First-principles data

According to DFT (r2SCAN), MgPdTe [F-43m] has a relative total energy ΔE of the ZrBeSi-type polymorph of 281 meV per atom.